## Pt2MoNb (Pm, no. 6)
MACE-MPA-0 (machine-learned potential) results
cell volume: 127.3 Å³
number of atoms in the cell: 8
volume per atom: 15.91 Å³

## Tl2FePdCl6 (I4/mmm)
r2SCAN+U+rVV10 results
unit cell volume: 492.4 Å³
number of formula units Z: 2